MnZnGa₄O₈ in F-43m, -1% biaxial strain in the (111) plane by GGA-PBEsol → total magnetic moment per atom 0.4 μB per atom
ordered Mg₀.₂₅Hg₀.₅Cd₀.₂₅Se in I-42m by r2SCAN+rVV10 → total magnetic moment per atom 0.0 μB per atom
Cr₂Rh₃Cu in P4/mmm by r²SCAN → total magnetic moment per atom 0.0 μB per atom
Mn3Rh in Pm-3m, +0.75% biaxial strain in the (001) plane by GGA-PBEsol (remark: doubtful) → total magnetic moment per atom 0.3 μB per atom
ordered Ga₀.₅Al₀.₅As₀.₅P₀.₅ in I2₁2₁2₁ by r²SCAN → total magnetic moment per atom 0.0 μB per atom
VFeB₆ in Pmn2₁ by r²SCAN → total magnetic moment per atom 0.0 μB per atom
MnIrPt₂ in P4/mmm by GGA-PBEsol (remark: not the ground state) → total magnetic moment per atom 0.9 μB per atom
NpSi in P2₁/m, +3% biaxial strain in the (100) plane by HSE → total magnetic moment per atom 0.0 μB per atom
1T-VSe2 in P-3m1 by GGA-PBEsol → total magnetic moment per atom 0.2 μB per atom
UFe₄Al in F-43m by rVV10 (remark: doubtful) → total magnetic moment per atom 0.8 μB per atom
SrScRuO6 in P312 by r²SCAN → total magnetic moment per atom 0.1 μB per atom
Cr₅B₂ in P4/mbm by r²SCAN → total magnetic moment per atom 0.3 μB per atom
NiGa2Se4 in P-42m by r²SCAN → total magnetic moment per atom 0.3 μB per atom
CsY14Zr7Ni14Si14Cl14 in P-3 by r2SCAN+rVV10 → total magnetic moment per atom 0.0 μB per atom
Li₂PaBr₆ in P-31m by r2SCAN+rVV10 → total magnetic moment per atom 0.1 μB per atom
RbAgNpTe₃ in Cmcm by r2SCAN+rVV10 → total magnetic moment per atom 0.0 μB per atom